Computed values

Al5S8 [F-43m] was studied in r²SCAN, where its energy above hull equals 75 meV/atom, its cohesive energy equals 4.32 eV/atom, its states at Fermi level equals 0.37 per eV per atom, its unenhanced Sommerfeld coefficient equals 11.4 mJ/(mol K²) and its density equals 2.69 g/cm³. Within PBEsol+DMFT, the (101̄0) In1 La1 Pd1 Pt1 surface [P6₃mc] (t_film = 4.0 Å) is found to have an electronic heat capacity coefficient γ of 8.296 mJ/(mol K²). Ti2WMoCo8 [P3m1] (at 6 GPa) was studied in PBEsol+DMFT, where its electronic heat capacity coefficient γ equals 76.22 mJ/(mol K²). Within r²SCAN, TiAgIn [Cmcm] is found to have an energy above hull of 19 meV/atom, a cohesive energy of 3.47 eV/atom, a states at Fermi level of 0.42 per eV per atom, an unenhanced Sommerfeld coefficient of 2.94 mJ/(mol K²) and a density of 8.00 g/cm³. CuV6O15 [P-1] was studied in r²SCAN, where its energy above hull equals 6 meV/atom, its cohesive energy equals 5.76 eV/atom, its states at Fermi level equals 0.09 per eV per atom, its unenhanced Sommerfeld coefficient equals 4.8 mJ/(mol K²) and its density equals 3.88 g/cm³. Within r²SCAN, Ag1 La3 Zn3 [Imm2] is found to have an energy above hull of 34 meV/atom, a cohesive energy of 3.03 eV/atom, a states at Fermi level of 0.90 per eV per atom, an unenhanced Sommerfeld coefficient of 14.91 mJ/(mol K²) and a density of 6.73 g/cm³. antifluorite Li₂Te was studied in harmonic phonons in HSE06 (as a correction to r2SCAN's), where its vibrational entropy at 298 K by HSE06 equals 89.4 J/(mol K), its harmonic heat capacity at 298 K by HSE06 equals 67.5 J/(mol K), its ratio of the lowest phonon gap's upper edge to its lower (1 if there is no gap) by HSE06 equals 2.1, its highest phonon at Γ without the LO shift by HSE06 equals 301 cm⁻¹, its most imaginary phonon (negative, or 0 if there is none) by HSE06 equals 0 cm⁻¹ and its lowest optical phonon at Γ (negative if imaginary) by HSE06 equals 252 cm⁻¹. Within r2SCAN+rVV10, Ba2 S1 Se3 Ti1 [Immm] is found to have an energy above hull of 25 meV/atom, a cohesive energy of 4.94 eV/atom, a states at Fermi level of 0.03 per eV per atom, an unenhanced Sommerfeld coefficient of 0.56 mJ/(mol K²) and a density of 5.09 g/cm³. Al1 Ge1 Mn2 Pd2 Ti2 [P4̄m2] was studied in PBEsol+DMFT, where its electronic heat capacity coefficient γ equals 20.136 mJ/(mol K²). Within r²SCAN, Au3 Ge3 Sr1 [P2₁/m] is found to have an energy above hull of 137 meV/atom, a cohesive energy of 3.65 eV/atom, a states at Fermi level of 0.29 per eV per atom, an unenhanced Sommerfeld coefficient of 4.83 mJ/(mol K²), a density of 9.02 g/cm³ and a formation energy with spin-orbit coupling of -0.275 eV/atom. Within r2SCAN+rVV10, amorphous Ge17In12Ag5Te66 (remark: a learned potential made the glass) is found to have a vibrational entropy at 300 K of 5.87 k_B per atom and a zero-point energy of 18.4 meV/atom. ordered Sn₀.₂₅Ge₀.₅Si₀.₂₅ [I4̄2d] was studied in r²SCAN, where its vibrational entropy (50 K) equals 3.6 J/(mol K), its vibrational entropy (100 K) equals 10.4 J/(mol K), its vibrational entropy (200 K) equals 22.3 J/(mol K), its vibrational entropy (298 K) equals 30.9 J/(mol K), its vibrational entropy (600 K) equals 47.4 J/(mol K) and its vibrational entropy (1000 K) equals 59.9 J/(mol K). Ag1 Ca1 In6 [Cmmm] was studied in r²SCAN, where its energy above hull equals 82 meV/atom, its cohesive energy equals 2.58 eV/atom, its states at Fermi level equals 0.37 per eV per atom, its unenhanced Sommerfeld coefficient equals 7.04 mJ/(mol K²) and its density equals 6.89 g/cm³. Within r²SCAN, Co2 Ru1 Sc8 [C2/m] is found to have an energy above hull of 116 meV/atom, a cohesive energy of 4.49 eV/atom, a states at Fermi level of 0.88 per eV per atom, an unenhanced Sommerfeld coefficient of 22.7 mJ/(mol K²) and a density of 4.36 g/cm³. Within PBEsol+DMFT, Mo2 S8 Ta1 V1 [P3m1] is found to have an electronic heat capacity coefficient γ of 18.89 mJ/(mol K²). Al4 Co5 [I4/mmm] was studied in PBEsol+DMFT, where its electronic heat capacity coefficient γ equals 40.500 mJ/(mol K²).